DFT results

FeGa8Zr2 in P4/mmm / r²SCAN with spin–orbit coupling / magnetocrystalline anisotropy constant: -0.23 MJ/m³ / magnetic anisotropy ΔE: -0.26 meV per magnetic atom
CrIr8 in I4/mmm / r²SCAN with spin–orbit coupling / magnetocrystalline anisotropy constant: -3.22 MJ/m³
AlCMn2Y in Cmcm / r²SCAN with spin–orbit coupling / magnetocrystalline anisotropy constant: 0.31 MJ/m³ / magnetic anisotropy ΔE: 0.073 meV per magnetic atom
FeMnNbTa in F-43m / r²SCAN with spin–orbit coupling / magnetocrystalline anisotropy constant: 1.68 MJ/m³ / magnetic anisotropy ΔE: 0.60 meV per magnetic atom
Cr2NiPt9 in P4/mmm / r²SCAN with spin–orbit coupling / magnetocrystalline anisotropy constant: 0.77 MJ/m³ / magnetic anisotropy ΔE: 0.28 meV per magnetic atom
V5MoCr4 in P4/mmm / r²SCAN with spin–orbit coupling / magnetocrystalline anisotropy constant: -0.12 MJ/m³ / magnetic anisotropy ΔE: -0.010 meV per magnetic atom
AuPt9V2 in P4/mmm / r²SCAN with spin–orbit coupling / magnetocrystalline anisotropy constant: 4.19 MJ/m³ / magnetic anisotropy ΔE: 2.4 meV per magnetic atom
CaCl6MnTl2 in R-3 / r²SCAN with spin–orbit coupling / magnetocrystalline anisotropy constant: -0.029 MJ/m³ / magnetic anisotropy ΔE: -0.048 meV per magnetic atom